Computed values

According to r²SCAN with HSE06 band edges, Ag on Si's site in beta-Si3N4 [P63/m] (in the growth that favours it most) has a formation energy with Fermi level in mid gap of 6.72 eV.
According to r²SCAN+rVV10 with HSE06 band edges, the point defect Sn_Ba in Sn8Ba13Si6As22 [I-42m] (site 16j at 0.13 0.37 0.58, in the growth that favours it most) (remark: further charges may be stable) has a formation energy with Fermi level in mid gap of 0.62 eV.
According to r²SCAN+rVV10 with HSE06 band edges, a vanadium substitutional on germanium in cristobalite-like GeSe2 [I-42d] (in the growth that favours it most) has a formation energy with Fermi level in mid gap of 0.87 eV.
According to r²SCAN+rVV10 with HSE06 band edges, the point defect Te_Se in SbAsTeSe2 [R3m] (site 3a at 0 0 0.39, in the growth that favours it most) has a formation energy with Fermi level in mid gap of 0.04 eV.
According to r²SCAN with HSE06 band edges, the point defect V_K in KNd(SO4)2·H2O [P21/c] (in the growth that favours it most) (remark: further charges may be stable) has a formation energy with Fermi level in mid gap of -0.18 eV.
At the r²SCAN+rVV10 with HSE06 band edges level, the point defect V_Se in monoclinic InSe (in the growth that favours it most) shows a formation energy with Fermi level in mid gap of 1.18 eV.
At the r²SCAN with HSE06 band edges level, the point defect N_S in HfLiRbS3 [Cmcm] (site 8f at 0 0.38 0.54, in the growth that favours it most) shows a formation energy with Fermi level in mid gap of 1.52 eV.
At the r²SCAN+rVV10 with HSE06 band edges level, interstitial O in Tl2TeO3 [P21/c] (in the growth that favours it most) (remark: further charges may be stable) shows a formation energy with Fermi level in mid gap of 1.12 eV.
According to r²SCAN with HSE06 band edges, the point defect V_Al in TiAl2MgO6 [R3] (site 3a at 0 0 0.71, in the growth that favours it most) (remark: further charges may be stable) has a formation energy with Fermi level in mid gap of 2.67 eV.
According to r²SCAN with HSE06 band edges, the point defect H_i in In2Ra2O5 [Ima2] (in the growth that favours it most) has a formation energy with Fermi level in mid gap of -0.17 eV.
According to r²SCAN with HSE06 band edges, the point defect La_Sr in CoSrKH6 [F-43m] (in equilibrium with the phases into which the crystal would decompose) (remark: further charges may be stable) has a formation energy with Fermi level in mid gap of -0.88 eV.
According to r²SCAN with HSE06 band edges, the point defect Mg_Y in WY2O6 [P212121] (site 4a at 0.02 0.1 0.47, in the growth that favours it most) has a formation energy with Fermi level in mid gap of 0.80 eV.
According to r²SCAN+rVV10 with HSE06 band edges, the point defect V_Cd in AlCdSbTe [R3m] (in the growth that favours it most) (remark: further charges may be stable) has a formation energy with Fermi level in mid gap of 0.94 eV.
According to r²SCAN with HSE06 band edges, Sr vacancy in Sr2VN3 [C2/c] (site 8f at 0.25 0.2 0.85, in the growth that favours it most) has a formation energy with Fermi level in mid gap of 2.64 eV.
According to r²SCAN with HSE06 band edges, the point defect H_i in Sn2Al2Ca2O9 [Pbcn] (in the growth that favours it most) (remark: further charges may be stable) has a formation energy with Fermi level in mid gap of 0.18 eV.
According to r²SCAN+rVV10 with HSE06 band edges, the point defect N_S in HgLiCsS2 [Cmme] (in the growth that favours it most) has a formation energy with Fermi level in mid gap of 4.01 eV.
According to r²SCAN+rVV10 with HSE06 band edges, the point defect Cr_Mg in Hg2MgS3 [Imm2] (in the growth that favours it most) has a formation energy with Fermi level in mid gap of 0.91 eV.